Computed values

Within PET-MAD-S 1.6 (machine-learned potential), Ca2BiInS5 (Cmc21) is found to have a lowest optical-branch frequency at the BZ center (negative for an imaginary mode) of 35.94 cm-1.
ε-FeSi-type nickel monosilicide was studied in PET-MAD-S 1.6 (machine-learned potential), where its lowest optical-branch frequency at the BZ center (negative for an imaginary mode) equals 114.2 cm-1.
Within PBEsol, Zn4CaSe5 (I-4m2) is found to have a lowest optical-branch frequency at the BZ center (negative for an imaginary mode) of 20.19 cm-1, a mean high-frequency relative permittivity of 6.720 and an orientationally averaged refractive index in the long-wavelength limit of 2.592.
Ba2Ag (P-3m1) was studied in PBEsol, where its lowest optical-branch frequency at the BZ center (negative for an imaginary mode) equals 57.03 cm-1, its phonon contribution to the basal-plane electrical resistivity at 300 K equals 50.77 μΩ-cm, its 300 K lattice-scattering resistivity along c equals 49.47 μΩ-cm, its electron-phonon interaction constant lambda equals 0.400 and its electron mean free path (EMFP) at 300 K equals 5.142 nm.
Within r2SCAN, Bi2Sc6SbS3 (C2/m) ([010] axis strained uniaxially by -0.8%) is found to have a lowest optical-branch frequency at the BZ center (negative for an imaginary mode) of 75.28 cm-1.
Within PET-MAD-S 1.6 (machine-learned potential), Be4Mg2S3Se3 (P3m1) is found to have a lowest optical-branch frequency at the BZ center (negative for an imaginary mode) of 40.72 cm-1.
Within PBEsol, ZnCd2Te3 (P3m1) is found to have a lowest optical-branch frequency at the BZ center (negative for an imaginary mode) of 19.91 cm-1.
Within PBEsol, In3BAsSb3 (R3m) is found to have a lowest optical-branch frequency at the BZ center (negative for an imaginary mode) of 29.11 cm-1.